[r2SCAN meta-GGA] CuTa2Zn (space group P4mm, no. 99): CIELAB lightness = 78, CIE a* = 2, CIE b* = 2, C* value in CIELAB color space = 3
[r2SCAN meta-GGA] PdCrO4 (space group Cmmm): calculated Eg^dir = 0.36 eV
[r2SCAN meta-GGA] AsIrMgO6 (space group P-31c, no. 163), (10-12) facet, terminated by 2 O over O: outward relaxation of surface O atoms relative to the slab center = -0.03 Å
[r2SCAN meta-GGA] MoSe2Te2V (space group P3m1, no. 156), antimony-for-molybdenum substitution, 1 in every 4 substituted (remark: doubtful: it includes the strain energy of another functional's geometry): ΔE_sub = 3.71 eV
[r2SCAN meta-GGA] Ba2BiScO6 (space group Fm-3m): αe = 2.05, polaron binding energy for electrons = 125 meV, polaron effective mass m*p (electron) = 0.81 m_e, Fröhlich coupling constant α for holes = 3.75, stabilisation energy of the hole polaron = 234 meV, hole polaron effective mass = 4.8 m_e
[r2SCAN with HSE06 band edges] Bi2Si3O9 (space group P63/m), Sm on Bi's site: FWHM at room temperature of the luminescence from electron capture by a centre of charge +1 = 0.75 eV
[r2SCAN+rVV10] AsSr (space group P-6m2, no. 187): average Sr Bader charge = 1.40 e, average As Bader charge = -1.40 e
[r2SCAN meta-GGA] Ag6Au5Mg (space group C2/m, no. 12): plasma frequency ωp = 7.06 eV, Fermi-surface rms average of vF = 11.0 ×10⁵ m/s, ρ0 × λ = 11.3 ×10⁻¹⁶ Ω m², plasma frequency along the direction where it is lowest = 6.67 eV, largest principal plasma frequency = 7.59 eV, product of resistivity and electron mean free path along the most favourable axis = 10.0 ×10⁻¹⁶ Ω m²
[HSE06 with spin–orbit coupling] Ga2Mg2S5 (space group P-3m1, no. 164), conduction electrons: peak thermoelectric power factor per relaxation time at room temperature = 5.3 ×10¹⁰ W/(m K² s), peak thermoelectric power factor per relaxation time at 600 K = 21 ×10¹⁰ W/(m K² s), peak thermoelectric power factor per relaxation time at 900 K = 45 ×10¹⁰ W/(m K² s)
[r2SCAN+rVV10] Se3SrZr (space group Pnma, no. 62): ΔEf = -1.90 eV atom⁻¹
[r2SCAN+rVV10] Sc3Te6Y (space group P21/m, no. 11): electron DOS effective mass = 1.5 m_e, effective DOS Nc (T = 300 K) = 4.4e+19 cm^-3, energy offset of the second conduction band from the first = 0.16 eV, hole effective mass = 0.53 m_e, m*_DOS,h = 1.1 m_e, effective density of states at the valence band edge at room temperature = 2.8e+19 cm^-3
[r2SCAN+rVV10] La4N (space group Pm-3m, no. 221): B0 = 47 GPa